1. tetragonal Ga2 Mo1 Ta2 in P4/mbm: PET-OMAD-S (machine-learned potential) volume 15.7 Å³ per atom
2. Ni2SiO4 in Fd-3m, +2% biaxial strain in the (001) plane: PBEsol+DMFT largest lasting moment of a d shell in the paramagnet 1.882 μB, largest instantaneous moment of a d shell 1.913 μB
3. triclinic H1 K2 S4 Sb1 Zn1 in P-1, holes: r2SCAN with spin–orbit coupling Seebeck coefficient at 900 K (doping 1e+18 per cm³) 788 μV/K, Seebeck coefficient at 900 K (doping 1e+19 per cm³) 590 μV/K, Seebeck coefficient at 900 K (doping 1e+20 per cm³) 392 μV/K, Seebeck coefficient at 900 K (doping 1e+21 per cm³) 195 μV/K
4. C38H24Co2N6O10 in P-1: r2SCAN+rVV10 electron effective mass 6.80 electron masses